Simulation summary

According to r²SCAN, D019 Ti₃Ga has a Drude plasma frequency in the a direction of 2.0 eV and a ħω_p,c of 3.3 eV. At the PBEsol + spin-orbit coupling level, cubic MgCuSn [F4̄3m] shows a free-carrier plasma frequency of 6.9 eV, a root mean square electron velocity on the Fermi surface of 1.02 ×10⁶ m/s, an electronic density of states N(E_F) for both spin directions of 0.34 per eV per atom, an EPC constant λ of 0.26, a λ_tr of 0.24 and a phonon energy ħω where cumulative λ_tr(ω) reaches λ_tr/2 of 17 meV. At the r²SCAN level, hexagonal YRh₃B₂ [P6/mmm] shows a free-carrier plasma frequency of 4.9 eV, a root mean square electron velocity on the Fermi surface of 0.58 ×10⁶ m/s, a logarithmic average phonon frequency ω_log of 14 meV, a ħω̄_2 of 24 meV, an electron-phonon coupling constant λ times mean square phonon energy of 410 meV² and a λ-weighted median phonon energy of 11 meV. At the r²SCAN level, tetragonal SrPd₂Si₂ [I4/mmm] shows a Drude plasma frequency in the a direction of 5.3 eV and a ħω_p,c of 5.6 eV. At the r²SCAN level, Ta5Se2 [I4/mmm] shows a free-carrier plasma frequency of 3.6 eV, a root mean square electron velocity on the Fermi surface of 0.37 ×10⁶ m/s, an electronic density of states N(E_F) for both spin directions of 0.69 per eV per atom, an EPC constant λ of 0.87, a λ_tr of 0.73 and a phonon energy ħω where cumulative λ_tr(ω) reaches λ_tr/2 of 13 meV. According to r²SCAN, orthorhombic Hf₂ZrN [Cmmm] has a free-carrier plasma frequency of 3.7 eV, a root mean square electron velocity on the Fermi surface of 0.49 ×10⁶ m/s, a logarithmic average phonon frequency ω_log of 21 meV, a ħω̄_2 of 30 meV, an electron-phonon coupling constant λ times mean square phonon energy of 270 meV² and a λ-weighted median phonon energy of 19 meV. According to r²SCAN, orthorhombic NbW₅ [Cmmm] has a free-carrier plasma frequency of 6.9 eV, a root mean square electron velocity on the Fermi surface of 0.89 ×10⁶ m/s, an electronic density of states N(E_F) for both spin directions of 0.36 per eV per atom, an EPC constant λ of 0.20, a λ_tr of 0.21 and a phonon energy ħω where cumulative λ_tr(ω) reaches λ_tr/2 of 21 meV. At the r²SCAN level, orthorhombic ScNi₄Si [Cmmm] shows a Drude plasma frequency in the a direction of 4.1 eV, a plasma energy ħω_p in the b direction of 5.1 eV and a ħω_p,c of 4.5 eV. At the PBEsol + spin-orbit coupling level, CaPtSi3 [I4mm] shows a Drude plasma frequency in the a direction of 4.6 eV and a ħω_p,c of 4.1 eV. According to PBEsol + spin-orbit coupling, cubic HfB₁₂ [Fm3̄m] has a free-carrier plasma frequency of 6.6 eV, a root mean square electron velocity on the Fermi surface of 1.15 ×10⁶ m/s, an electronic density of states N(E_F) for both spin directions of 0.10 per eV per atom, an EPC constant λ of 0.69, a λ_tr of 0.83 and a phonon energy ħω where cumulative λ_tr(ω) reaches λ_tr/2 of 9.6 meV. According to PBEsol, cubic PuBi [Fm3̄m] has a plasma frequency per spin channel of 1.1 eV, a N(E_F) per spin of 2.83 per eV per atom, an electron-phonon coupling strength for carriers of either spin of 0.12 and a transport EPC parameter in each spin channel of 0.12. At the r²SCAN level, orthorhombic NiPtCuGa [Pmmm] shows a Drude plasma frequency in the a direction of 4.9 eV, a plasma energy ħω_p in the b direction of 3.4 eV and a ħω_p,c of 3.9 eV. At the PBEsol + spin-orbit coupling level, tetragonal HfCo₂Si₂ [I4/mmm] shows a Drude plasma frequency in the a direction of 3.7 eV and a ħω_p,c of 5.6 eV. According to PBEsol, orthorhombic EuPdTl₂ [Cmcm] has a Drude plasma energy ħω_p in the majority-spin channel of 2.5 eV, a density of states at the Fermi energy in the majority spin channel of 0.43 per eV per atom, an EPC constant λ (majority spin) of 0.28, a transport EPC parameter in the majority spin channel of 0.31, a minority-spin plasma energy of 3.2 eV and a minority-spin density of states at the Fermi level of 0.22 per eV per atom.